Simulation summary

Q: What does rev-vdW-DF2 give for ordered Zr0.5Ti0.5I2.5Br0.5 (Cm, No. 8)?
A: The unit cell volume is 566.7 Å³, the number of atoms in the cell is 16 and the volume per atom is 35.42 Å³.